Calculated properties

Li2PaTaO6 (P21/c, No. 14); r2SCAN; distance to the next valence band: 0.00 eV
HoRhSn (P-62m, No. 189); r2SCAN (remark: 4f levels left out); computed band gap with spin-orbit coupling: 0.00 eV
amorphous In2O3, Mn on In's site; HSE06 (remark: this method failed its lab check; a learned potential made the glass); standard deviation over sites of the transition level above valence band (+1/0): 0.24 eV
Hf3Zr3CrBi2 (P-62m, No. 189); r2SCAN; net moment: 0.30 μB/atom
Ce2AuSi3 (P-6m2, No. 187); r2SCAN; states at the Fermi level per eV per atom of its element (Ce 5d): 0.58; states at the Fermi level per eV per atom of its element (Ce 4f): 1.93; states at the Fermi level per eV per atom of its element (Au 5d): 0.061; states at the Fermi level per eV per atom of its element (Si 3p): 0.21
LaNi2Si (P63/mmc); r2SCAN; resistivity times mean free path along worst axis: 35.4 ×10⁻¹⁶ Ω m²
Ba2ZnGa2 (C2/m, No. 12); r2SCAN; field gradient Vzz (Zn): -1.53 ×10²¹ V/m²; field gradient's asymmetry (Zn): 0.66; quadrupole coupling size (Zn): 4.50 MHz; highest NQR line (Zn): 1.26 MHz
MgZr3PdPt2In2 (Amm2, No. 38); r2SCAN; states at the Fermi level: 0.42 per eV per atom
K2Al2Sb2O7 (P-3m1, No. 164); r2SCAN; elastic constant (C11): 150 GPa; elastic constant (C12): 58.9 GPa; elastic constant (C13): 14.8 GPa; elastic constant (C33): 59.2 GPa; elastic constant (C44): 12.6 GPa; elastic constant (C14): -1.7 GPa
Cu2ZnMnIn2O6 (Pm, No. 6); r2SCAN+U; density: 5.96 g/cm³; energy above competing phases: 32 meV/atom
Ba3In2P4 (C2/c), at 600 K; r2SCAN+rVV10; frequency below which heat is carried in 100 nm grains (50%): 34 cm-1; frequency below which heat is carried in 100 nm grains (90%): 103 cm-1
Ru2WGa (Fm-3m, No. 225), 99Ru Mössbauer spectroscopy; r2SCAN; isomer shift against Ru metal (Ru): -0.37 mm/s; quadrupole coupling (Ru): 0.00 mm/s
TlGaSi3O8 (P-1, No. 2); r2SCAN; nearest neighbours (Si–O): 1.60 Å; nearest neighbours (Ga–O): 1.81 Å; nearest neighbours (Tl–O): 2.87 Å
ordered Ba0.5Sr0.5Mg0.5Zn0.5 (P4mm, No. 99); r2SCAN; absorption of a small sphere in water (400 to 700 nm): 33 μm²/μm³; absorption of a small sphere in water (700 to 1350 nm): 8.3 μm²/μm³
V4W5 (I4/mmm, No. 139), neutral vanadium-on-tungsten antisite (14-fold site), tungsten-rich, 27 atoms/cell; vdW-DF2 (remark: doubtful: it includes the strain energy of another functional's geometry); defect formation energy: -0.11 eV
Y2ScPt4Ga3 (P-4m2, No. 115); r2SCAN; shear modulus: 29.5 GPa; Young's modulus: 82.4 GPa; Poisson ratio: 0.40; density: 10.7 g/cm³; hydrostatic bulk modulus: 133 GPa